Computed values

With r2SCAN+U, we obtain for Ca2MnTa2O8 (C2/c) a vibrational free energy at 50 K of 64 meV/atom, a vibrational free energy at 100 K of 62 meV/atom, a vibrational free energy at 200 K of 52 meV/atom, a vibrational free energy at 298 K of 34 meV/atom, a vibrational free energy at 600 K of -57 meV/atom and a vibrational free energy at 1000 K of -233 meV/atom. Calculations on Gd$_2$ZrO$_5$ (#63) with DFT (r2SCAN) yield a vibrational free energy at 50 K of 58 meV/atom, a vibrational free energy at 100 K of 56 meV/atom, a vibrational free energy at 200 K of 46 meV/atom, a vibrational free energy at 298 K of 27 meV/atom, a vibrational free energy at 600 K of -69 meV/atom and a vibrational free energy at 1000 K of -251 meV/atom. With r2SCAN+U, we obtain for La$_4$FeGa$_3$O$_{12}$ (#2) a vibrational free energy at 50 K of 58 meV/atom, a vibrational free energy at 100 K of 56 meV/atom, a vibrational free energy at 200 K of 46 meV/atom, a vibrational free energy at 298 K of 27 meV/atom, a vibrational free energy at 600 K of -67 meV/atom and a vibrational free energy at 1000 K of -248 meV/atom. Calculations on Bi$_3$NF$_6$ (#57) with DFT (r2SCAN) yield a vibrational free energy at 50 K of 39 meV/atom, a vibrational free energy at 100 K of 35 meV/atom, a vibrational free energy at 200 K of 17 meV/atom, a vibrational free energy at 298 K of -11 meV/atom, a vibrational free energy at 600 K of -138 meV/atom and a vibrational free energy at 1000 K of -364 meV/atom. Calculations on HfTa$_3$C$_4$ (#221) with DFT (r2SCAN) yield a vibrational free energy at 50 K of 68 meV/atom, a vibrational free energy at 100 K of 66 meV/atom, a vibrational free energy at 200 K of 55 meV/atom, a vibrational free energy at 298 K of 37 meV/atom, a vibrational free energy at 600 K of -53 meV/atom and a vibrational free energy at 1000 K of -228 meV/atom. Calculations on NiTeO$_4$ (#14) with r2SCAN+U yield a vibrational free energy at 50 K of 73 meV/atom, a vibrational free energy at 100 K of 72 meV/atom, a vibrational free energy at 200 K of 65 meV/atom, a vibrational free energy at 298 K of 51 meV/atom, a vibrational free energy at 600 K of -26 meV/atom and a vibrational free energy at 1000 K of -183 meV/atom. Calculations on AgNiAuO$_4$ (#74) with r2SCAN+U yield a vibrational free energy at 50 K of 56 meV/atom, a vibrational free energy at 100 K of 54 meV/atom, a vibrational free energy at 200 K of 42 meV/atom, a vibrational free energy at 298 K of 22 meV/atom, a vibrational free energy at 600 K of -77 meV/atom and a vibrational free energy at 1000 K of -266 meV/atom. Calculations on tolovkite (IrSbS) (#198) with DFT (r2SCAN) yield a vibrational free energy at 50 K of 39 meV/atom, a vibrational free energy at 100 K of 37 meV/atom, a vibrational free energy at 200 K of 22 meV/atom, a vibrational free energy at 298 K of -2 meV/atom, a vibrational free energy at 600 K of -119 meV/atom and a vibrational free energy at 1000 K of -332 meV/atom. Calculations on K$_2$CrH$_2$F$_8$ (#14) with r2SCAN+U yield a vibrational free energy at 50 K of 85 meV/atom, a vibrational free energy at 100 K of 82 meV/atom, a vibrational free energy at 200 K of 69 meV/atom, a vibrational free energy at 298 K of 47 meV/atom, a vibrational free energy at 600 K of -56 meV/atom and a vibrational free energy at 1000 K of -244 meV/atom. Calculations on Ba$_3$Nb$_2$O$_7$ (#139) with DFT (r2SCAN) yield a vibrational free energy at 50 K of 53 meV/atom, a vibrational free energy at 100 K of 51 meV/atom, a vibrational free energy at 200 K of 38 meV/atom, a vibrational free energy at 298 K of 18 meV/atom, a vibrational free energy at 600 K of -84 meV/atom and a vibrational free energy at 1000 K of -277 meV/atom. Calculations on SrGe$_3$S$_4$ (#6) with DFT (r2SCAN) yield a vibrational free energy at 50 K of 31 meV/atom, a vibrational free energy at 100 K of 27 meV/atom, a vibrational free energy at 298 K of -23 meV/atom, a vibrational free energy at 600 K of -160 meV/atom and a vibrational free energy at 1000 K of -400 meV/atom. With r2SCAN+rVV10, we obtain for Hg$_2$As$_3$Br (#15) a vibrational free energy at 50 K of 21 meV/atom, a vibrational free energy at 100 K of 13 meV/atom, a vibrational free energy at 200 K of -16 meV/atom, a vibrational free energy at 298 K of -57 meV/atom, a vibrational free energy at 600 K of -226 meV/atom and a vibrational free energy at 1000 K of -509 meV/atom.